DFT results

tetragonal MgRh4Ir4 in I4/mmm, #139 by DFT-r2SCAN => width of the spectral range with hyperbolic behavior 0.00 eV, chroma in the L*a*b* color space 2, L* colour parameter 88, a* (CIE 1976 L*a*b*) 1, CIE b* 2, lowest plasma energy ħω_p over all polarisations 3.23 eV
Ga2Al2N3As in P3m1, neutral Ga vacancy (next to 1 N), 32-atom cell, from the pure elements by PET-OMat-S (machine-learned potential) => formation enthalpy -1.92 eV
A-type La2O3, -1% uniaxial strain parallel to [11-20] by DFT-PBEsol => theoretical band gap 3.75 eV; vs experiment: unstrained La2O3 (P-3m1): band gap 6.0 eV (indirect, approximate)
cubic ZnS in F-43m, #216, at the lattice parameters of ZnSe by DFT-PBE => hole conductivity effective mass (directional harmonic mean) 0.313 mₑ; vs experiment: unstrained ZnS (zincblende, F-43m): hole mass 0.59 m_e (300 K)
orthorhombic LaRuSn in Pnma, #62 by DFT-r2SCAN => ΔEf -0.58 eV/atom
rhombohedral Al3CrO6 in R-3c, #167 by r2SCAN+U => modulus of rigidity (G) 154.1 GPa, Young's modulus 384 GPa
monoclinic RuIrSi2 in P21, #4 by DFT-r2SCAN (remark: the magnetic order is undecided) => total magnetic moment per atom 0.00 μB per atom
cubic Ba2Ir in Fm-3m, #225 by DFT-PBE => crystal density 7.36 g cm⁻³, cohesive energy 3.83 eV/atom, D(EF) 0.84 per eV per atom
NiAsP in P213 by DFT-r2SCAN => dissimilarity of the filled nickel d states to those of copper 0.12 eV
orthorhombic LaIr2Ge7 in Cmmm, #65 by DFT-r2SCAN => crystal density 8.56 g cm⁻³, decomposition energy (negative if stable) 105 meV/atom, cohesive energy 4.90 eV/atom, D(EF) 0.26 per eV per atom
cubic Ru4Al3Si in Im-3m, #229 by PET-OMAD-S (machine-learned potential) => volume 12.8 Å^3/atom
trigonal BeZnSeTe in P3m1, #156 by DFT (LDA) => lowest optical phonon frequency at Γ (imaginary shown as negative) 59.97 cm^-1